TbMnO3 (space group Pnma)
functional: r2SCAN0
energy of formation: -3.06 eV per atom

KSrLaBr6 (space group P-31c)
functional: r2SCAN+rVV10
energy of formation: -2.21 eV per atom

high-temperature LiBH4
functional: r²SCAN
energy of formation: -0.34 eV per atom
observed: LiBH4 (Pnma): formation enthalpy = -184.7 kJ/mol, or -0.319 eV/atom (298 K)

TiTl2FCl4 (space group P4/mmm)
functional: HSE
energy of formation: -1.81 eV per atom

Rh6TiGe (space group P4/mmm)
functional: r²SCAN
energy of formation: -0.48 eV per atom

Ir9Ti2Hf (space group P-3m1)
functional: LDA
energy of formation: -0.74 eV per atom

Ag2AuHf (space group I4/mmm)
functional: optB88-vdW
energy of formation: -0.14 eV per atom

AlInZnS4 (space group I-4)
functional: PET-OMAD-S (machine-learned potential)
energy of formation: -0.84 eV per atom

CuYS2 (space group R-3m)
functional: r²SCAN
energy of formation: -1.54 eV per atom

CrMnZnS4 (space group Imma)
functional: r²SCAN
energy of formation: -0.98 eV per atom

In3Ru6Ta2Zr (space group Cmmm)
functional: N12
energy of formation: -0.38 eV per atom

AlB2-type YB2 (space group P6/mmm)
functional: r2SCAN+rVV10
energy of formation: -0.66 eV per atom